r2SCAN predicts that monoclinic CaMg5Sn6 (C2/m, #12) has a minimum atomic pair distance r_min of 3.066 Å. r2SCAN gives monoclinic Al2Ca3Ge4 (C2/m, #12) a minimum atomic pair distance r_min of 2.497 Å.